Computed values

formula  symmetry  theory  result
Mg2ZnO3  C2/c  MACE-MPA-0 (machine-learned potential)  unit cell volume 235.4 Å³; number of atoms in the cell 24
FeNdSrO4  Cmcm, no. 63  r2SCAN+U  unit cell volume (28 atoms) 373.5 Å³
BaSrTiZrO6  F-43m  GGA-PBEsol  volume of the conventional unit cell 531.1 Å³; number of formula units Z 4
Yb7Sr2As6  R-3, no. 148  GGA-PBE  unit cell volume (hexagonal axes, 45 atoms) 1237 Å³; volume per atom 27.49 Å³
LiGaO2  I-42d  GGA-PBEsol  cell volume 172.0 Å³; number of atoms in the cell 16; volume per atom 10.75 Å³
orthorhombic bismuth metasilicate  Cmc21, no. 36  r2SCAN+D4  cell volume V (32 atoms) 440.3 Å³; volume per atom 13.76 Å³
ferrosoferric oxide  Fd-3m, no. 227  GGA-PBEsol  unit cell volume 520.9 Å³; number of formula units Z 8
potassium metaborate  I-42d, no. 122  GGA-PBEsol  unit cell volume 159.2 Å³; number of atoms in the cell 16
Sc3Cd3Sb3SeS2  Cm, no. 8  PBE0  unit-cell volume 744.3 Å³; number of atoms in the cell 24
Pt4RhV5  P4/mmm, no. 123  r²SCAN  volume of the unit cell (Z = 1) 138.8 Å³; volume per atom 13.88 Å³
Sn4CuPd2  C2/m, no. 12  r²SCAN  unit cell volume 290.8 Å³; number of formula units Z 2
PbMn2As2  P-3m1, no. 164  r2SCAN+rVV10  volume of the unit cell 112.0 Å³; number of formula units Z 1
Rb3OI  P63/mmc  r2SCAN+D4  conventional cell volume 359.6 Å³; number of formula units Z 2
Al4SbAs3  P-43m, no. 215  GGA-PBEsol  cell volume 195.4 Å³; number of formula units Z 1
B1 cadmium telluride  -  GGA-PBE  unit cell volume (8 atoms) 228.1 Å³
In2F3  C2/m, no. 12  r²SCAN  cell volume V 359.8 Å³; number of formula units Z 4